r2SCAN+rVV10 predicts that C17H19NO2S (space group Cc) has a hole mass (at 13° from c) of 47 m_e.
r2SCAN+rVV10 gives LuAgTe2 (space group P-3m1) a hole mass (in the ab plane) of 0.22 m_e and a hole mass (along c) of 0.64 m_e.
r2SCAN+rVV10 gives Tl2PbBe2F8 (space group R-3m) a hole mass (in the ab plane) of 4.1 m_e and a hole mass (along c) of 5.4 m_e.
r²SCAN predicts that BaEr2S4 (space group Pnma) has a hole mass (along a) of 0.49 m_e, a hole mass (along c) of 1.8 m_e and a hole mass (along b) of 2.4 m_e.
r2SCAN+U gives SrMnO3 (space group C2/c) a hole mass (at 4° from [10−1]) of 2.6 m_e, a hole mass (along b) of 2.7 m_e and a hole mass (at 11° from [101]) of 8.0 m_e.
r²SCAN gives K2ScPuO4 (space group P2/m) a hole mass (along b) of 12 m_e and a hole mass (along a) of 15 m_e.
r²SCAN gives BaSn2O3 (space group Pnna) a hole mass (along b) of 0.35 m_e, a hole mass (along a) of 0.65 m_e and a hole mass (along c) of 1.7 m_e.
r2SCAN+U predicts that Mn12O7F17 (space group P1) has a hole mass (along [1−10]) of 3.0 m_e.
r²SCAN gives La4Bi2O9 (space group P1) a hole mass (at 6° from [1−10]) of 1.8 m_e and a hole mass (at 5° from [110]) of 5.2 m_e.
r²SCAN predicts that K4P4O8N4H4·4H2O (space group P21/c) has a hole mass (along a) of 16 m_e.
r2SCAN+rVV10 predicts that K3Ho3US8 (space group R-3m) has a hole mass (in the ab plane) of 15 m_e.
r²SCAN predicts that YMnAlS4 (space group Imma) has a hole mass (along b) of 0.58 m_e, a hole mass (along a) of 0.62 m_e and a hole mass (along c) of 32 m_e.
r²SCAN gives KAcPtO3 (space group C2/m) a hole mass (along b) of 0.93 m_e and a hole mass (along c) of 19 m_e.
r²SCAN predicts that RbAg2Be2F7 (space group R32) has a hole mass (in the ab plane) of 22 m_e.
r2SCAN+rVV10 gives C12H12N2O4S2 (space group C2/c) a hole mass (along b) of 9.4 m_e, a hole mass (at 2° from c) of 11 m_e and a hole mass (at 2° from the normal to the bc plane) of 31 m_e.
r²SCAN gives CaIrF6·2H2O (space group P21/c) a hole mass (along a) of 6.2 m_e and a hole mass (along b) of 14 m_e.